Mo$_{2}$W$_{8}$V$_{2}$O$_{35}$ [P1] was studied in r2SCAN+rVV10, where its conventional cell volume equals 616.6 Å³, its number of atoms in the cell equals 47 and its volume per atom equals 13.12 Å³.
LaAu3O4 [Pm-3n] was studied in TM, where its conventional cell volume equals 234.4 Å³ and its number of atoms in the cell equals 16.
Within PET-OMAD-S (machine-learned potential), Al$_{3}$RhIrMo$_{3}$ [P3m1] is found to have a conventional cell volume (8 atoms) of 123.2 Å³ and a volume per atom of 15.40 Å³.
Pb$_{5}$S$_{4}$Se [I4/mmm] was studied in PET-OMAD-S (machine-learned potential), where its conventional cell volume (20 atoms) equals 525.8 Å³ and its volume per atom equals 26.29 Å³.
Lu$_{2}$BaO$_{4}$ [Fd$\bar{3}$m] was studied in r2SCAN+D3(BJ)-ATM, where its conventional cell volume (56 atoms) equals 931.7 Å³.
Within DFT-r2SCAN, CdZrCu4 [F-43m] is found to have a conventional cell volume (Z = 4) of 344.3 Å³ and a volume per atom of 14.35 Å³.
Within MACE-MPA-0 (machine-learned potential), RuFe5Pt2 [Cmmm] is found to have a conventional cell volume (Z = 2) of 212.5 Å³.
NaCoH3 [Pm-3m] was studied in DFT-PBE, where its conventional cell volume (5 atoms) equals 38.15 Å³.
cubic perovskite RbZnF3 [Pm-3m] was studied in PET-MAD-S 1.6 (machine-learned potential), where its conventional cell volume equals 69.11 Å³ and its number of atoms in the cell equals 5.
Within MACE-MPA-0+D3(BJ) (machine-learned potential), InSnI3 [C2/m] is found to have a conventional cell volume (Z = 4) of 786.7 Å³.
Within r2SCAN+rVV10, Ga$_{2}$GeTe [Pmn2$_{1}$] is found to have a conventional cell volume of 210.2 Å³ and a number of atoms in the cell of 8.
Fe$_{2}$Zr$_{3}$Si$_{3}$ [Cmcm] was studied in DFT-PBE, where its conventional cell volume equals 503.0 Å³ and its number of atoms in the cell equals 32.
Y2Mn3Ge4 [Cmce] was studied in DFT-r2SCAN, where its conventional cell volume (36 atoms) equals 661.0 Å³.
PbCaBa$_{2}$Ge$_{4}$O$_{12}$ [I4/mmm] was studied in DFT-PBEsol, where its conventional cell volume (40 atoms) equals 459.7 Å³.
Within DFT-r2SCAN, Ba5Zn4In [P4/mmm] is found to have a conventional cell volume of 348.4 Å³ and a number of formula units Z of 1.
Within DFT-r2SCAN, RuCoSr$_{2}$O$_{6}$ [C2/m] is found to have a conventional cell volume of 490.0 Å³, a number of atoms in the cell of 40 and a volume per atom of 12.25 Å³.
SnNb [R$\bar{3}$m] was studied in DFT-r2SCAN, where its conventional cell volume (hexagonal axes, 6 atoms) equals 120.7 Å³.
Within DFT-r2SCAN, Co$_{5}$P$_{3}$O$_{12}$ [P1] is found to have a conventional cell volume of 276.8 Å³ and a number of formula units Z of 1.
Within PET-MAD-S 1.6 (machine-learned potential), Ru$_{2}$N [R$\bar{3}$m] is found to have a conventional cell volume (hexagonal axes, 9 atoms) of 97.89 Å³.
SnTiPb$_{2}$O$_{6}$ [P4/mmm] was studied in DFT (LDA), where its conventional cell volume equals 126.5 Å³ and its number of atoms in the cell equals 10.
LiMnVF6 [P-31c] was studied in DFT-PBE, where its conventional cell volume equals 211.9 Å³ and its number of atoms in the cell equals 18.
ZrSe [P6$_{3}$/mmc] was studied in r2SCAN-L, where its conventional cell volume equals 80.34 Å³ and its number of atoms in the cell equals 4.
PbSi$_{2}$Ge$_{2}$ [Cm] was studied in PET-MAD-S 1.6 (machine-learned potential), where its conventional cell volume (20 atoms) equals 497.4 Å³.
Ir$_{5}$Ta$_{4}$Hf [P4/mmm] was studied in DFT-r2SCAN, where its conventional cell volume (10 atoms) equals 160.7 Å³.
CuMgGd$_{2}$ [Fm$\bar{3}$m] was studied in DFT-PBE, where its conventional cell volume equals 396.3 Å³ and its number of atoms in the cell equals 16.
LaNa$_{2}$KI$_{6}$ [R3] was studied in DFT-PBEsol, where its conventional cell volume (hexagonal axes, Z = 3) equals 1264 Å³.
Within SevenNet-0 (machine-learned potential), AgRu$_{5}$MoW [Amm2] is found to have a conventional cell volume of 242.4 Å³, a number of formula units Z of 2 and a volume per atom of 15.15 Å³.
Pd$_{2}$LaBaB$_{2}$N$_{2}$ [P4/nmm] was studied in DFT-r2SCAN, where its conventional cell volume (16 atoms) equals 248.0 Å³.
Within r2SCAN+rVV10, Mo$_{35}$KSb$_{14}$P$_{28}$ [P$\bar{6}$] is found to have a conventional cell volume of 1444 Å³, a number of formula units Z of 1 and a volume per atom of 18.51 Å³.
Within DFT-r2SCAN, Au$_{2}$SiS$_{2}$Se [Imm2] (remark: doubtful: it relaxed to a cell whose proportions differ from the given one's by over 8%) is found to have a conventional cell volume (12 atoms) of 274.1 Å³.
Within DFT-r2SCAN, PtYb [Pm$\bar{3}$m] (remark: doubtful) is found to have a conventional cell volume (Z = 1) of 40.69 Å³.
Within DFT-PBEsol, Ir$_{2}$Ta [Cmcm] is found to have a conventional cell volume (Z = 4) of 181.4 Å³.